| compound | space group | theory | remark | result |
|---|---|---|---|---|
| Cs2NaFe2Co10As36 | P-3 | r²SCAN | - | cell volume V (Z = 1) 867.0 Å³ |
| Li3Mn3Ti2O10 | P-1 | r2SCAN+U | - | unit cell volume 185.6 Å³; number of formula units Z 1 |
| hcp elemental tantalum | - | GGA-PBE | - | unit-cell volume 37.33 Å³; number of atoms in the cell 2; volume per atom 18.67 Å³ |
| Al3InP4 | Cm | GFN1-xTB (tight binding) | - | volume of the conventional unit cell 363.5 Å³; number of formula units Z 2 |
| YIrPtSi2 | P4/nmm | r²SCAN | - | unit cell volume 167.7 Å³; number of formula units Z 2 |
| Hf4Fe2PdPtSb4 | I-4 | HSE | - | cell volume V 470.2 Å³; number of formula units Z 2 |
| YPtAs | P63/mmc | GGA-PBE | - | cell volume 245.4 Å³; number of formula units Z 4 |
| AgIr | P4/mmm | GGA-PBEsol | - | cell volume (2 atoms) 30.63 Å³ |
| TaRhNi | P63/mmc | HISS | - | unit cell volume 81.34 Å³; number of formula units Z 2; volume per atom 13.56 Å³ |
| ZnSnBi2 | I-42d | GGA-PBEsol | - | cell volume V (Z = 4) 545.8 Å³ |
| SmThN2 | R-3m | r²SCAN | - | unit cell volume (hexagonal axes, Z = 3) 201.0 Å³ |
| 1T-hafnium(IV) selenide | P-3m1 | PET-MAD-S 1.6+D3(BJ) (machine-learned potential) | - | cell volume V 75.33 Å³; number of formula units Z 1 |
| CdZnTeS | P3m1 | HSE | - | unit cell volume (4 atoms) 108.9 Å³ |
| TaNbAl6 | C2/m | MACE-MPA-0 (machine-learned potential) | - | unit cell volume (16 atoms) 245.5 Å³; volume per atom 15.34 Å³ |
| potassium aluminum hexahydride | P21/c | GGA-PBE | - | cell volume V (20 atoms) 313.0 Å³ |
| ZrGe2 | P6222 | HSE | - | unit cell volume 161.4 Å³; number of atoms in the cell 9 |
| NiMnS2 | P-3m1 | r²SCAN | - | unit cell volume 61.56 Å³; number of atoms in the cell 4 |
| Al3GaP4 | P-43m | rSCAN | - | unit cell volume 163.1 Å³; number of atoms in the cell 8 |
| BaAl2O4 | C2 | HSE | - | unit cell volume (28 atoms) 417.4 Å³ |
| FeAl3Si2 | Pbcn | r²SCAN | - | conventional cell volume (24 atoms) 341.3 Å³ |
| Fr2RbNiF6 | I4/mmm | r2SCAN+U | - | cell volume V 387.6 Å³; number of atoms in the cell 20 |
| Ag6GeCrS8 | Pm | GGA-PBEsol | - | unit cell volume 337.9 Å³; number of atoms in the cell 16; volume per atom 21.12 Å³ |
| Mn3Co5 | Im-3m | GGA-PBE | - | volume of the unit cell (Z = 2) 185.6 Å³ |
| MnFe6Pt2Pd | P4mm | SevenNet-l3i5 (machine-learned potential) | doubtful: it relaxed to a cell whose proportions differ from the given one's by over 8% | cell volume (Z = 1) 127.9 Å³ |
| L12 Fe3Ga | Pm-3m | optB86b-vdW | - | conventional cell volume (Z = 1) 47.50 Å³ |
| H2CdO2 | P-3m1 | PBE+D3(BJ) | - | unit cell volume 50.10 Å³; number of formula units Z 1 |
| Fe2Pt2PdNi3 | Pmm2 | PET-OMat-S (machine-learned potential) | - | unit cell volume 104.0 Å³; number of formula units Z 1 |
| FrKAg2Te2 | P-3m1 | r²SCAN | - | unit-cell volume 212.3 Å³; number of formula units Z 1 |
| HfZrGe4Si2O16 | C2/m | GGA-PBEsol | - | unit cell volume 469.8 Å³; number of formula units Z 2 |
| RbScF2BrCl | I4/mmm | GGA-PBEsol | - | unit-cell volume (Z = 4) 571.5 Å³ |
| Ti3Mo | Fm-3m | GGA-PBE | - | cell volume V 264.6 Å³; number of atoms in the cell 16 |
| CdZn2S2Te | P3m1 | DFT-LDA | - | volume of the conventional unit cell (6 atoms) 140.5 Å³ |